monoclinic Rb2Se2O7 (C2/c, monoclinic); r2SCAN; average Bader volume of Rb: 26.1 Å³; average Bader volume of Se: 9.0 Å³; average Bader volume of O: 18.5 Å³
monoclinic Cu5LaSi (C2/m, monoclinic); r2SCAN; ρ_calc: 7.42 g/cm3; energy above the convex hull of competing phases: 58 meV/atom; cohesion energy: 4.25 eV atom⁻¹; density of states at the Fermi level: 0.44 per eV per atom
wurtz-stannite HgCu2SiS4, antisite Cu on the Hg sublattice (Cu_Hg), in the growth that favours it most; r2SCAN with HSE06 band edges; ΔE_f(q = 0) with the Fermi energy at the VBM: 0.91 eV; ΔE_f(q = -1) with the Fermi energy at the VBM: 0.98 eV
monoclinic PdH2S4O14 (P21/c, monoclinic); r2SCAN+rVV10; modulus of rigidity (G): 14.0 GPa; modulus of elasticity in tension: 35.4 GPa; negative ratio of transverse to axial strain: 0.27; ρ_calc: 3.03 g/cm3; B: 23.3 GPa; universal anisotropy factor A_U: 1.6
wurtzite SiGe (P63mc); WC; formation energy from the elements: 0.03 eV atom⁻¹
orthorhombic Ru2LaB2(111) surface (Fddd, orthorhombic), terminated by La over B; r2SCAN; workfunction: 2.88 eV
monoclinic VTiInF6 (C2/c, monoclinic); r2SCAN+U shifted to the HSE06 gap; n(0): 1.61; ion-clamped dielectric constant: 2.60; refractive index at a wavelength of 589 nm: 1.65; Δn (long-wavelength limit): 0.028; birefringence Δn at 589 nm: 0.046; Abbe coefficient: 16
monoclinic Ce2RbCl6 (C2/c, monoclinic); HSE06; magnitude of the largest Ce magnetic moment within atomic spheres: 1.25 μB
tetragonal Al7Sr2Ge (P4mm, tetragonal); r2SCAN; average Bader volume of Sr: 19.7 Å³; average Bader volume of Al: 20.9 Å³; average Bader volume of Ge: 34.3 Å³
I-42d CuBSe2(110) on Fdd2 Ba3P4(010); r2SCAN+rVV10 with HSE06 band edges; E_v(film) - E_v(substrate): -0.74 eV; E_c(film) - E_c(substrate): 0.53 eV
monoclinic Au3Pd4Fe2 (C2/m, monoclinic); r2SCAN; total magnetic moment per atom: 0.83 μB/atom
rhombohedral Zn12Ir5Sr2 (R-3m, rhombohedral); r2SCAN; volume per atom: 16.6 A^3/atom
Al(111) [Fm-3m]/BaAg5(11-21) [P6/mmm] junction, lattice match 4; r2SCAN+rVV10; work of separation (WoS): 1.66 J/m²; shortest distance across the interface: 2.56 Å; contact potential V_c: 0.797 eV
hexagonal SnCuSm3S7 (P63, hexagonal); r2SCAN; electron Fröhlich parameter α_e: 1.54; polaron binding energy E_pol (electron): 51 meV; electron-polaron mass m_pol: 1.2 m_e; dimensionless Fröhlich hole–phonon coupling constant: 1.60; binding energy of the hole polaron: 52 meV; m* (hole polaron): 1.4 m_e
tetragonal NbCu2NdRa2O8 (P4/mmm, tetragonal); r2SCAN shifted to the HSE06 gap (remark: 4f levels left out); calculated absorption edge offset above E_g: 0.50 eV; photon energy at which the direct absorption coefficient reaches 10 μm⁻¹: 3.11 eV; direct absorption coefficient at 589 nm: 0.00 per μm; limiting efficiency of a 0.5-micrometre-thick solar cell based on the direct absorption spectrum: 3.8 %
orthorhombic PdNa2Te2 (Cmc21, orthorhombic); HSE06; calculated smallest valence-to-conduction band separation at the same k-point: 1.64 eV; calculated E_g^SOC: 0.98 eV; calculated lowest direct energy gap with spin–orbit effects: 1.55 eV